Calculated properties

With r²SCAN, we obtain for monoclinic RbPbSbO$_{4}$ in P2$_{1}$/m, no. 11 an E$_{g}$ (r2SCAN, no SOC) of 3.39 eV.
With r²SCAN, we obtain for orthorhombic LiAuSe in Fddd, no. 70 an E$_{g}$ (r2SCAN, no SOC) of 1.89 eV.
With r²SCAN, we obtain for monoclinic Sr$_{3}$La$_{4}$O$_{9}$ in Cc, no. 9 an E$_{g}$ (r2SCAN, no SOC) of 4.29 eV.
With r²SCAN, we obtain for trigonal Rb$_{3}$I$_{2}$Cl in P$\bar{3}$m1, no. 164 an E$_{g}$ (r2SCAN, no SOC) of 4.47 eV.
Calculations on tetragonal Ba$_{4}$PbO$_{5}$ in I4, no. 79 with r²SCAN yield an E$_{g}$ (r2SCAN, no SOC) of 2.71 eV.
With r²SCAN, we obtain for trigonal Fr$_{2}$SeO$_{3}$ in P$\bar{3}$m1, no. 164 an E$_{g}$ (r2SCAN, no SOC) of 4.48 eV.
With r²SCAN, we obtain for orthorhombic La$_{2}$OSe$_{2}$ in Pnma, no. 62 an E$_{g}$ (r2SCAN, no SOC) of 2.14 eV.
With r²SCAN, we obtain for triclinic C$_{14}$H$_{17}$ClN$_{2}$O$_{3}$ in P$\bar{1}$, no. 2 an E$_{g}$ (r2SCAN, no SOC) of 2.12 eV.